Calculated properties

Within DFT (r2SCAN), tetragonal HfPdGa2 (P4/mmm, no. 123) is found to have a unit cell volume (4 atoms) of 65.63 Å³.
Within hybrid DFT (HSE06), cubic MgHfIrIn (F-43m, no. 216) is found to have a volume of the conventional unit cell of 289.6 Å³, a number of atoms in the cell of 16 and a volume per atom of 18.10 Å³.
Within MS-B86bl, tetragonal LiInSe2 (I41/amd, no. 141) is found to have a volume of the conventional unit cell of 361.2 Å³ and a number of atoms in the cell of 16.
Within hybrid DFT (HSE06), orthorhombic RuRhAu2 (F222, no. 22) is found to have a volume of the unit cell of 244.6 Å³ and a number of atoms in the cell of 16.
Cs2AgSbSe4 (Fddd) was studied in r²SCAN+rVV10, where its unit cell volume equals 2253 Å³ and its number of atoms in the cell equals 64.
Within DFT (PBEsol), orthorhombic HfTaNbC3 (Imm2, no. 44) is found to have a unit cell volume (12 atoms) of 136.3 Å³.
Within r²SCAN+D3(BJ), monoclinic In4GaPSb4 (Cm, no. 8) is found to have a cell volume V of 626.6 Å³ and a number of atoms in the cell of 20.
NiAs-type NiTe (P63/mmc, no. 194) was studied in DFT (PBE), where its cell volume V (4 atoms) equals 74.33 Å³ and its volume per atom equals 18.58 Å³.
Within MS0, cubic CaSc2O4 (Fd-3m, no. 227) is found to have a cell volume V of 761.3 Å³ and a number of atoms in the cell of 56.
Within PBE+U, Sr3ZrMn2O9 (P63/mmc) is found to have a unit-cell volume of 386.4 Å³, a number of atoms in the cell of 30 and a volume per atom of 12.88 Å³.
gamma-InSe (R3m) was studied in HSE06+D3, where its unit cell volume (hexagonal axes) equals 361.1 Å³, its number of atoms in the cell equals 12 and its volume per atom equals 30.09 Å³.
cubic LaN2 (Fm-3m, no. 225) was studied in DFT (r2SCAN), where its cell volume equals 198.8 Å³, its number of formula units Z equals 4 and its volume per atom equals 16.57 Å³.
tetragonal HfTiGa2 (P4/mmm, no. 123) was studied in SevenNet-0 (machine-learned potential), where its cell volume V equals 67.84 Å³ and its number of atoms in the cell equals 4.
Within DFT (PBEsol), monoclinic VZn (P21/m, no. 11) is found to have a unit cell volume of 52.51 Å³ and a number of formula units Z of 2.
HfSn2SSe5 (P3m1) was studied in rev-vdW-DF2, where its cell volume equals 229.1 Å³ and its number of atoms in the cell equals 9.
orthorhombic HfZrCr2Mo2 (Imm2, no. 44) was studied in HSE03, where its unit cell volume equals 195.6 Å³ and its number of formula units Z equals 2.